{"formula": "defect chalcopyrite HgIn2Te4", "xc": "vdW-DF3-opt2", "E_form [eV/atom]": -0.2}
{"formula": "Ba3H5I", "sg": "Cmcm", "xc": "DFT-r2SCAN", "E_form [eV/atom]": -0.9}
{"formula": "C15H8OCl4", "sg": "P1", "xc": "r²SCAN+rVV10", "E_form [eV/atom]": -0.1}
{"formula": "RbKSnCl4", "sg": "I4mm", "xc": "r²SCAN+rVV10", "E_form [eV/atom]": -1.8}
{"formula": "FeCo6", "sg": "R-3m", "xc": "DFT-r2SCAN", "E_form [eV/atom]": -0.1}
{"formula": "Y3Ag4AlS8", "sg": "C2/m", "xc": "r²SCAN+rVV10", "E_form [eV/atom]": -1.3}
{"formula": "ZrMoO5", "sg": "P4/n", "xc": "r²SCAN+rVV10", "E_form [eV/atom]": -2.7}
{"formula": "Cr2Rh9Ir", "sg": "P4/mmm", "xc": "DFT-r2SCAN", "E_form [eV/atom]": -0.1}